TiCu2Ni3 (space group Imm2) by EAM (force field) -> cell volume V 151.0 Å³, number of atoms in the cell 12
SrMg2PtGe (space group I4mm) by SG4 -> cell volume V 221.6 Å³, number of atoms in the cell 10
SrBF4I (space group F-43m) by PBE -> cell volume V 514.4 Å³, number of atoms in the cell 28
Bi2Te2S (space group C2/m) by LDA -> cell volume V 299.0 Å³, number of formula units Z 2
Ga5N2As3 (space group I-4m2) by LDA -> cell volume V 341.8 Å³, number of atoms in the cell 20
IrNi2Cu (space group P4/mmm) by PBEsol -> cell volume V 46.45 Å³, number of atoms in the cell 4
Ti2AsF (space group I4/mmm) by r²SCAN+rVV10 -> cell volume V 221.0 Å³, number of formula units Z 4
HfZrVTe6 (space group Cm) by PBE+D3(BJ) -> cell volume V (Z = 2) 487.0 Å³, volume per atom 27.06 Å³
AgCrF4 (space group Pmna) by r²SCAN+U -> cell volume V 158.0 Å³, number of formula units Z 2
IrSb2 (space group P21/c) by r²SCAN+rVV10 -> cell volume V (12 atoms) 265.6 Å³
CaZrCo5Ni5 (space group Cmm2) by MACE-MPA-0 (machine-learned potential) -> cell volume V 322.8 Å³, number of formula units Z 2
CsAmCl6 (space group R-3m) by r²SCAN+rVV10 -> cell volume V (hexagonal axes) 750.2 Å³, number of formula units Z 3
B4PN3 (space group P-43m) by PBE+D3(BJ) -> cell volume V (8 atoms) 58.26 Å³
rutile-type CrO2 by PBEsol -> cell volume V (6 atoms) 55.81 Å³
LaTiAu2Ga (space group I-4m2) by r²SCAN+SOC -> cell volume V 211.9 Å³, number of formula units Z 2
Ti4NiRh3 (space group P4/mmm) by r2SCAN -> cell volume V (Z = 1) 115.0 Å³